MS0 gives LiCu₃SSe (P3m1) a unit cell volume (6 atoms) of 123.2 Å³.
r2SCAN meta-GGA gives Sr₄Be₃Si₂₀ (Pm3̄n) a unit-cell volume of 1052 Å³ and a number of atoms in the cell of 54.
B1WC predicts that Sr2CaNAs (P4/mmm) has a unit-cell volume (Z = 1) of 120.5 Å³ and a volume per atom of 24.10 Å³.
DFT (PBE) predicts that hexagonal La2O3 (P-3m1) has a volume of the unit cell of 83.40 Å³ and a number of formula units Z of 1.
DFT (PBEsol) predicts that Sr₄RhAg (C2/c) has a unit cell volume (Z = 4) of 807.2 Å³.
r2SCAN meta-GGA predicts that Ti₆AlSn (Pmm2) has a volume of the unit cell (8 atoms) of 138.3 Å³.
PET-OMat-S (machine-learned potential) predicts that LaRhGe₃ (I4mm) has a conventional cell volume (10 atoms) of 202.7 Å³.
rSCAN gives NbCoPb (F4̄3m) a unit cell volume (Z = 4) of 217.1 Å³ and a volume per atom of 18.09 Å³.
DFT (PBE) gives CoNi₂Be₄B₃ (Cmc2₁) a unit cell volume of 326.0 Å³ and a number of atoms in the cell of 40.
DFT (PBEsol) gives CaRhSi (P4/nmm) a cell volume of 115.0 Å³ and a number of formula units Z of 2.
r2SCAN meta-GGA gives CaTiO₃ (P4/mbm) a unit cell volume of 112.0 Å³, a number of formula units Z of 2 and a volume per atom of 11.20 Å³.
r2SCAN meta-GGA gives SrAg₂O₂ (P4₁2₁2) a unit cell volume of 370.6 Å³ and a number of atoms in the cell of 20.
r2SCAN+U predicts that Na3CaFeO4 (P-1) has a cell volume (Z = 2) of 250.2 Å³.
r2SCAN+U predicts that Tl2Np3TeO12 (P-1) has a conventional cell volume (18 atoms) of 342.4 Å³.
HSE06 hybrid DFT predicts that SrS₂ (C2/c) has a unit cell volume of 308.3 Å³, a number of atoms in the cell of 12 and a volume per atom of 25.70 Å³.
r2SCAN+rVV10 predicts that Rb₂SbP (P2₁2₁2₁) has a unit cell volume of 571.4 Å³, a number of formula units Z of 4 and a volume per atom of 35.71 Å³.
r2SCAN+U gives Mg₅Ni₃O₈ (R3̄m) a unit cell volume (hexagonal axes) of 443.0 Å³ and a number of formula units Z of 3.
MACE-MPA-0 (machine-learned potential) gives LiTiPt₂ (P4/mmm) a volume of the conventional unit cell of 58.47 Å³ and a number of formula units Z of 1.
HSE06+D3 gives C18H12F4 (P-1) a unit cell volume of 343.4 Å³ and a number of formula units Z of 1.
r2SCAN meta-GGA gives Ba₈PdPt₂Au (P2/m) a volume of the conventional unit cell (12 atoms) of 544.0 Å³.
r2SCAN meta-GGA predicts that V₄GeAsN₂ (P6̄m2) has a unit-cell volume of 95.20 Å³ and a number of atoms in the cell of 8.
DFT-LDA predicts that Li₅TiNAs₂ (P4/mmm) has a unit cell volume of 117.2 Å³ and a number of formula units Z of 1.
DFT (PBE) predicts that In₃ScO₆ (R3) has a cell volume V (hexagonal axes) of 388.7 Å³, a number of formula units Z of 3 and a volume per atom of 12.96 Å³.
MACE-MPA-0 (machine-learned potential) predicts that VAu (P2₁/m) (remark: doubtful) has a volume of the unit cell (Z = 2) of 62.98 Å³.
SevenNet-l3i5 (machine-learned potential) gives Sn₂PbSi (P6̄m2) (remark: doubtful: it relaxed to a cell whose proportions differ from the given one's by over 8%) a unit-cell volume of 269.9 Å³ and a number of atoms in the cell of 8.
HSE06 hybrid DFT gives ScAuPtZn (F4̄3m) a volume of the unit cell of 268.5 Å³ and a number of formula units Z of 4.
EAM (force field) predicts that dhcp Al (P6₃/mmc) has a unit-cell volume (4 atoms) of 66.87 Å³.
MACE-MPA-0+D3(BJ) (machine-learned potential) predicts that C₅H₃Cl₂HgI₂N (C2/c) has a unit cell volume of 2280 Å³ and a number of formula units Z of 8.
r2SCAN meta-GGA predicts that CsCl-type NiAl has a unit-cell volume of 23.52 Å³ and a number of atoms in the cell of 2.
r2SCAN meta-GGA gives WTi₃Si₃Ge (Pm) a volume of the conventional unit cell of 120.3 Å³ and a number of formula units Z of 1.
rev-vdW-DF2 gives CuGeSb₂S₅ (P3m1) a volume of the unit cell (Z = 1) of 186.2 Å³.
HSE06+D3 predicts that S (P3₂21) has a unit-cell volume (9 atoms) of 241.6 Å³.